DFT results

Within DFT-r2SCAN, monoclinic Al₄Ga₃Ta₂ in #12 is found to have a calculated Eg (with SOC) of 0.00 eV.
hexagonal SnAl₃Ga₂Sr₅ in #187 was studied in DFT-r2SCAN, where its calculated Eg (with SOC) equals 0.00 eV.
orthorhombic SnAlPd₄ in #62 was studied in DFT-r2SCAN, where its calculated Eg (with SOC) equals 0.00 eV.
Within DFT-r2SCAN, tetragonal Zn₂Ir₂Co₂ZrHf in #115 is found to have a calculated Eg (with SOC) of 0.00 eV.
cubic AuSc₃N in #221 was studied in DFT-r2SCAN, where its calculated Eg (with SOC) equals 0.00 eV.
Within DFT-HSE06, Rb4Y3InO8 in R-3m is found to have a calculated Eg (with SOC) of 4.30 eV.
Within DFT-HSE06, RaRu2As2 in I4/mmm is found to have a calculated Eg (with SOC) of 0.00 eV.
monoclinic V₂Te₃ in #12 was studied in r²SCAN+rVV10, where its calculated Eg (with SOC) equals 0.00 eV.
cubic Pu₂LuO₄ in #227 was studied in r²SCAN+U, where its calculated Eg (with SOC) equals 0.00 eV.
HgInAsSe in R3m was studied in r²SCAN+rVV10, where its calculated Eg (with SOC) equals 0.00 eV.
LaZrIr in P4/nmm was studied in DFT-r2SCAN, where its calculated Eg (with SOC) equals 0.00 eV.
Within r²SCAN+rVV10, La10Bi3Te3 in P-62m is found to have a calculated Eg (with SOC) of 0.00 eV.
Within DFT-HSE06, sulphotsumoite (Bi₃Te₂S) is found to have a calculated Eg (with SOC) of 0.00 eV.
Within DFT-HSE06, a random substitutional alloy of Sn₀.₅Ge₀.₅O₂ in #136 is found to have a calculated Eg (with SOC) of 3.02 eV and a calculated bowing parameter b of the energy gap of 1.09 eV.